| crystal | symmetry | theory | result |
|---|---|---|---|
| Y<sub>5</sub>Pt<sub>2</sub>Ag | I4/mcm | r2SCAN meta-GGA | shortest Y–Pt distance 2.90 Å; shortest Y–Ag distance 3.29 Å |
| La<sub>9</sub>Sb<sub>16</sub>Br<sub>3</sub> | P6<sub>3</sub>/m | r²SCAN+rVV10 | shortest La–Br distance 3.02 Å; nearest-neighbour Sb–Sb distance 3.03 Å; shortest La–Sb distance 3.27 Å |
| KTaSe<sub>3</sub> | P6<sub>3</sub>mc | r²SCAN+rVV10 | shortest Ta–Se distance 2.46 Å; shortest K–Se distance 3.62 Å |
| CeNiC2 | Amm2 | r2SCAN meta-GGA | nearest-neighbour C–C distance 1.37 Å; shortest Ni–C distance 1.94 Å; shortest Ce–C distance 2.73 Å |
| Ti6N | P-31m | r2SCAN meta-GGA | shortest Ti–N distance 2.08 Å |
| C<sub>5</sub>H<sub>5</sub>NICl | P-1 | r²SCAN+rVV10 | shortest H–N distance 1.04 Å; shortest C–H distance 1.08 Å; nearest-neighbour C–C distance 1.38 Å; shortest C–Cl distance 1.72 Å; shortest H–I distance 2.46 Å |
| Ti<sub>2</sub>Au<sub>8</sub>Al | Immm | r2SCAN meta-GGA | shortest Au–Al distance 2.54 Å; nearest-neighbour Au–Au distance 2.78 Å; shortest Ti–Au distance 2.78 Å |
| HgCdSe<sub>2</sub> | I-42d | r²SCAN+rVV10 | shortest Cd–Se distance 2.64 Å; shortest Hg–Se distance 2.66 Å |